Simulation summary

crystal  space group  case  method  result  measured
Sb2O5  Cmcm  -  r2SCAN  calculated E_g (direct) 1.19 eV; calculated energy gap including spin-orbit interaction 1.14 eV  Sb2O5 (phase not stated): band gap 3.0 eV (anodic passive film on the metal)
CaCu2SnS4  #121  -  HSE06  calculated E_g (direct) 1.86 eV; calculated energy gap including spin-orbit interaction 1.85 eV; calculated lowest direct energy gap with spin–orbit effects 1.85 eV  -
AgVO2(IO3)2  #56  r2SCAN-optimized structure  PBE0  calculated E_g (direct) 3.48 eV  -
rhombohedral La2NiMnO6  -  -  HSE06  calculated E_g (direct) 3.31 eV  -
Sr2Hg(BO3)2  #12  -  HSE06  calculated E_g (direct) 3.03 eV; calculated energy gap including spin-orbit interaction 2.92 eV; calculated lowest direct energy gap with spin–orbit effects 2.99 eV  -
Rb3CrH6  Fm-3m  -  HSE06  calculated E_g (direct) 4.85 eV  -
GaTi2S4  #227  -  HSE06  calculated E_g (direct) 0.61 eV  -
C4H20FO4P  #88  -  r2SCAN+rVV10  calculated E_g (direct) 6.62 eV  -
C6H17BClN  #4  -  HSE06  calculated E_g (direct) 7.23 eV; calculated energy gap including spin-orbit interaction 7.22 eV  -
RbGdBeF6  P21/m  -  HSE06  calculated E_g (direct) 9.73 eV  -
RbLi2VS4  Ama2  -  r2SCAN+rVV10  calculated E_g (direct) 1.75 eV  -
Mg3TeO6  R3  -  HSE06  calculated E_g (direct) 5.15 eV; calculated energy gap including spin-orbit interaction 5.04 eV; calculated lowest direct energy gap with spin–orbit effects 5.14 eV  -
Au3AsTe4  #31  -  HSE06  calculated E_g (direct) 0.29 eV  -
Ba2InCrTe5  #36  -  HSE06  calculated E_g (direct) 0.94 eV  -
Zn2V3O8  #186  -  r2SCAN+U  calculated E_g (direct) 0.87 eV  -
Cd2Zn2PSe2Br  #7  -  HSE06  calculated E_g (direct) 2.10 eV; calculated energy gap including spin-orbit interaction 2.03 eV  -
CdBeS2  #33  -  r2SCANh  calculated E_g (direct) 3.66 eV; calculated energy gap including spin-orbit interaction 3.65 eV; calculated density 4.04 g/cm³; ΔE vs. competing phases 32 meV/atom  -
NaLi3Pa2Se6  #12  -  HSE06  calculated E_g (direct) 1.94 eV  -
C32H34N4O2  #2  -  HSE06  calculated E_g (direct) 1.97 eV  -
CaMnSe2  R-3m  -  r2SCAN  calculated E_g (direct) 2.03 eV  -
Zn4Si2O7(OH)2  #8  -  HSE06  calculated E_g (direct) 5.27 eV; calculated energy gap including spin-orbit interaction 5.13 eV  -
Y2HgOsO8  Cmmm  -  r2SCAN  calculated E_g (direct) 0.95 eV; calculated energy gap including spin-orbit interaction 0.61 eV  -
AgZnGaTe3  Cm  -  HSE06  calculated E_g (direct) 0.91 eV; calculated energy gap including spin-orbit interaction 0.76 eV; calculated density 5.72 g/cm³; ΔE vs. competing phases 17 meV/atom  -
Eu5O4(SeO3)2Br3  #12  -  HSE06  calculated E_g (direct) 2.23 eV  -